First-principles data

| crystal | symmetry | theory | Rh–Te nearest-neighbor distance [Å] | Pd–Te nearest-neighbor distance [Å] |
|---|---|---|---|---|
| Pd3RhTe8 | C2/m | r2SCAN+rVV10 | 2.65 | 2.69 |